First-principles data

* In2NbCl4F2 in C2/m: r2SCAN+rVV10 electron effective mass for density of states calculations 15 m_e, effective DOS Nc (T = 300 K) 1.5e+21 cm⁻³, CB1–CB2 separation within the CBM spin channel 0.00 eV, hole mass 2.9 m_e, hole density-of-states effective mass 4.7 m_e, effective density of states in the valence band at room temperature 2.5e+20 cm⁻³